r²SCAN+rVV10 predicts that C6H11NO2 in P-1 has a mean Bader charge on carbon atoms of 0.34 e, a mean Bader charge on hydrogen atoms of 0.16 e, a mean Bader charge on oxygen atoms of -1.28 e and a mean Bader charge on nitrogen atoms of -1.19 e.